According to HSE06, ScOF [P41212] has a calculated band gap of 6.1 eV. At the r2SCAN+rVV10 level, ZrTiTe3 [No. 11] shows a minimum titanium–tellurium bond distance d_min of 2.70 Å and a minimum zirconium–tellurium bond distance d_min of 2.86 Å. At the r2SCAN+U+rVV10 level, Ca2MnF6 [No. 136] (remark: the magnetic order is undecided) shows a net spin moment of 0.6 Bohr magnetons per atom. According to r2SCAN+rVV10 with HSE06 band edges, the rhombohedral NaHoS2(10-14)/cubic GaAs(100) interface (remark: 4f levels left out) has a valence band offset (NaHoS2 relative to GaAs) of -2.16 eV and a conduction band offset (NaHoS2 relative to GaAs) of -0.356 eV.